Computed values

Pd5Sn in C2/m, -1.5% biaxial strain in the (010) plane by PET-OMat-S (machine-learned potential) -> lowest zone-centre optic mode frequency (negative when imaginary) 95.34 cm⁻¹
PbF2(110) grown on CaB2O4(001) by r²SCAN+rVV10 -> work of separation W_sep 0.51 J/m^2, shortest nearest-neighbor distance across the interface 2.30 Å, interface dipole -0.36 eV
Cd5OS4 in #119, holes by r²SCAN with spin–orbit coupling (remark: The undoped crystal's own electrons and holes change the coefficient by 10 μV/K or more up to 10¹⁸ per cm³ at 900 K, and the second set's often at heavier doping and lower temperature too. Those values hang on the gap, and on giving electrons and holes the same relaxation time. r2SCAN usually makes a gap too narrow) -> absolute Seebeck coefficient S(T = 900 K) at doping level N = 1e+18 cm⁻³ 724 uV/K, absolute Seebeck coefficient S(T = 900 K) at doping level N = 1e+19 cm⁻³ 566 uV/K, absolute Seebeck coefficient S(T = 900 K) at doping level N = 1e+20 cm⁻³ 369 uV/K, absolute Seebeck coefficient S(T = 900 K) at doping level N = 1e+21 cm⁻³ 181 uV/K
ordered PtSe1.75Te0.25 in #156 by r²SCAN-L -> D(E) averaged from about 0.4 eV below to about 0.4 eV above EF 0.280 states/eV per atom
SrHgAl in Imm2 by r2SCAN meta-GGA -> R(450 nm) 51 %, R(550 nm) 57 %, R(633 nm) 58 %, R(650 nm) 56 %
Mo2GaC(0001) grown on La2Si2O7(001) by r²SCAN+rVV10 (remark: this method failed a lab check: work of separation) -> work of separation W_sep 1.77 J/m^2
ZnO/Zn0.875Cd0.125O, coherently strained to (0001)-oriented Zn0.875Cd0.125O by HSE06 with spin–orbit coupling -> conduction band step from ZnO to Zn0.875Cd0.125O -0.286 eV, calculated band gap Eg of ZnO 2.479 eV, calculated band gap Eg of Zn0.875Cd0.125O 2.140 eV
amorphous Ga2O3, P on Ga's site by HSE06 hybrid DFT (remark: this method missed its lab check; a learned potential made the glass; only 2 of 6 sites gave a value) -> 1σ site-to-site variation in the vertical trap level above EV, charge state change +1 to +2 1.10 eV